Computed values

r²SCAN+rVV10 run on Sr5AuAs2O (Cmc2_1, orthorhombic) finished: net spin magnetic moment including spin–orbit interaction = 0.54 μB per formula unit
DFT (r2SCAN) run on Ag5Bi2O6 (silver bismuth oxide) (P-31m, trigonal) finished: net spin magnetic moment including spin–orbit interaction = 0.64 μB per formula unit
r²SCAN+rVV10 run on Ba7SbS5 (Cmcm, orthorhombic) finished: net spin magnetic moment including spin–orbit interaction = 0.94 μB per formula unit
r²SCAN+U run on Tl2SrPu3O12 (thallium strontium plutonium oxide) (P-1, triclinic) finished: net spin magnetic moment including spin–orbit interaction = 1.87 μB per formula unit
DFT (r2SCAN) run on Hf4NiSi (hafnium nickel silicide) (P4/mcc, tetragonal) finished: net spin magnetic moment including spin–orbit interaction = 0.25 μB per formula unit
DFT (r2SCAN) run on Ba6Au2N (P21/c) finished: net spin magnetic moment including spin–orbit interaction = 0.41 μB per formula unit
DFT (r2SCAN) run on Li7Yb2CuN4 (lithium ytterbium copper nitride) (Imm2, orthorhombic) finished: net spin magnetic moment including spin–orbit interaction = 0.10 μB per formula unit
DFT (r2SCAN) run on Sc-Hf-Cu compound Sc4HfCu5 (P4/mmm, tetragonal) finished: net spin magnetic moment including spin–orbit interaction = 0.34 μB per formula unit